Formula	Space group	System	Method	Surface ionisation energy [eV]	measured
Ba4Sn3O10	Cmce	(010) surface, ending in O over Ba and Sn, from the bulk band edges	HSE06	5.34	-
beta-HgS(1 0 0) surface	-	-	r2SCAN+rVV10	5.77	HgS (phase not stated): surface ionisation energy = 5.9 eV (photoelectric threshold)
alpha-MgSO4(1 1 0) surface	-	O termination above S and 2 O, from the bulk band edges	r2SCAN	10.74	-
orthorhombic CaYO(BO3)	Pnma	(2 1 0)-oriented surface	r2SCAN	5.68	-